Within Boltzmann equation in r2SCAN+U, manganese(III) arsenate (P21/c) (remark: without scattering by spins) is found to have a r2SCAN+U Boltzmann-transport phonon thermal conductivity anisotropy factor (highest/lowest direction) at T = 300 K of 1.83, a lowest directional κ_L at 300 K (r2SCAN+U, phonon BTE) of 2.32 W m⁻¹ K⁻¹ and a mean phonon thermal conductivity κ_ph at 300 K calculated using r2SCAN with a Hubbard U correction of 3.43 W m⁻¹ K⁻¹.
Within Boltzmann equation in r2SCAN+U, MgMnTeO6 (P312) (remark: without scattering by spins) is found to have a r2SCAN+U Boltzmann-transport phonon thermal conductivity anisotropy factor (highest/lowest direction) at T = 300 K of 2.47, a lowest directional κ_L at 300 K (r2SCAN+U, phonon BTE) of 6.75 W m⁻¹ K⁻¹ and a mean phonon thermal conductivity κ_ph at 300 K calculated using r2SCAN with a Hubbard U correction of 13.3 W m⁻¹ K⁻¹.